Calculated properties

## ZnGa2TiO6 [C2/m, no. 12], no spin
DFT (r2SCAN) results
volume: 10.7 Å^3/atom

## BaCa2Al [P4mm, no. 99]
DFT (r2SCAN) results
minimum Ca–Al interatomic distance: 3.21 Å
minimum Ba–Al interatomic distance: 3.60 Å
shortest Ca–Ca distance: 3.90 Å

## CaSnP2O8 [C2/m]
DFT-PBEsol results
volume: 12.7 Å^3/atom

## Ti3NbAl2C2 [P3m1, no. 156]
DFT (r2SCAN) results
ΔEf: -0.76 eV per atom